DFT results

Formula & Space group & Case & Functional & Result \\
\hline
W2IrRh3Al2 & I4mm & - & RPA@r2SCAN & ΔH$_{mix}$ relative to WRh$_2$Al (P4/mmm) and WIr$_2$Al (P4/mmm) -12.47 meV/atom \\
ScAl2B6 & Pbam & - & r2SCAN & bulk modulus B$_0$ 195 GPa \\
Y$_2$MoCrSi$_2$C & Cm & (001) surface plane, terminated by Si over Y and Cr and, on the other side, terminated by Si over Y and Mo & r2SCAN & averaged surface energy E$_{surf}$ 1.44 J m⁻²; average of the principal surface stresses (mean of both faces, tension positive) 1.0 N/m \\
Rh2P & Fm-3m & - & r2SCAN & electronic density of states at the Fermi level N(E$_F$) 0.30 per eV per atom \\
Mg3ZnO4 & Cmmm & N on O's site, site 4h at 0.25 0 0.5, in the growth that favours it most & r2SCAN with HSE06 band edges & defect formation energy E^f for a mid-gap Fermi level 2.73 eV \\
Sc-Pd-Cu-In compound Sc$_4$PdCu$_2$In & R$\bar{3}$m & - & r2SCAN & plasma frequency ω$_p$ 4.37 eV; rms Fermi velocity ⟨v_F²⟩^(1/2) 4.31 ×10⁵ m/s; ρλ 11.6 ×10⁻¹⁶ Ω m²; min. plasma freq. 4.06 eV; largest principal plasma frequency 4.52 eV; ρ × λ (best axis) 10.9 ×10⁻¹⁶ Ω m² \\
LaMnSbO6 & P312 & - & r2SCAN & atomic volume 13.2 A^3/atom \\
MgNi$_4$O$_8$ (magnesium nickel oxide) & R$\bar{3}$m & - & r2SCAN+U & elastic shear modulus 74 GPa; Young's modulus 183 GPa \\